{"compound": "GaSiTe3", "space_group": "P-31m", "method": "r2SCAN+rVV10", "CV at 50 K [J/(mol K)]": 57.5, "CV at 100 K [J/(mol K)]": 89.5, "CV at 200 K [J/(mol K)]": 110.0, "CV at 298 K [J/(mol K)]": 117.0, "CV at 600 K [J/(mol K)]": 122.5, "CV at 1000 K [J/(mol K)]": 124.0}
{"compound": "BaCuAs", "space_group": "No. 194", "method": "r2SCAN+rVV10", "CV at 50 K [J/(mol K)]": 33.0, "CV at 100 K [J/(mol K)]": 58.2, "CV at 200 K [J/(mol K)]": 69.9, "CV at 298 K [J/(mol K)]": 72.6, "CV at 600 K [J/(mol K)]": 74.4, "CV at 1000 K [J/(mol K)]": 74.7}
{"compound": "Mg2In2SeS4", "space_group": "No. 164", "method": "r2SCAN+rVV10", "CV at 50 K [J/(mol K)]": 58.5, "CV at 100 K [J/(mol K)]": 123.3, "CV at 200 K [J/(mol K)]": 185.4, "CV at 298 K [J/(mol K)]": 205.2, "CV at 600 K [J/(mol K)]": 219.6, "CV at 1000 K [J/(mol K)]": 222.3}
{"compound": "CoF2", "space_group": "Fm-3m", "method": "r2SCAN+U", "CV at 50 K [J/(mol K)]": 8.7, "CV at 100 K [J/(mol K)]": 28.8, "CV at 200 K [J/(mol K)]": 54.0, "CV at 298 K [J/(mol K)]": 63.9, "CV at 600 K [J/(mol K)]": 71.7, "CV at 1000 K [J/(mol K)]": 73.8, "measured": "CoF2 (P42/mnm): heat capacity 68.8 J/(mol K) (single crystal, 298 K)"}
{"compound": "FeVO4·H2O", "space_group": "No. 2", "method": "r2SCAN+U", "CV at 50 K [J/(mol K)]": 18.9, "CV at 100 K [J/(mol K)]": 57.6, "CV at 200 K [J/(mol K)]": 114.3, "CV at 298 K [J/(mol K)]": 145.8, "CV at 600 K [J/(mol K)]": 184.5, "CV at 1000 K [J/(mol K)]": 200.7}
{"compound": "Ba2NdMoO6", "space_group": "P-1", "method": "r2SCAN+U", "CV at 50 K [J/(mol K)]": 57, "CV at 100 K [J/(mol K)]": 118, "CV at 200 K [J/(mol K)]": 182, "CV at 298 K [J/(mol K)]": 210, "CV at 600 K [J/(mol K)]": 238, "CV at 1000 K [J/(mol K)]": 245}
{"compound": "NbP2S8", "space_group": "P-4n2", "method": "r²SCAN", "CV at 50 K [J/(mol K)]": 50, "CV at 100 K [J/(mol K)]": 117, "CV at 200 K [J/(mol K)]": 195, "CV at 298 K [J/(mol K)]": 229, "CV at 600 K [J/(mol K)]": 261, "CV at 1000 K [J/(mol K)]": 270}
{"compound": "AgMg2InS4", "space_group": "Cm", "method": "r²SCAN", "CV at 50 K [J/(mol K)]": 55.2, "CV at 100 K [J/(mol K)]": 105.6, "CV at 200 K [J/(mol K)]": 160.8, "CV at 298 K [J/(mol K)]": 180.0, "CV at 600 K [J/(mol K)]": 194.4, "CV at 1000 K [J/(mol K)]": 197.6}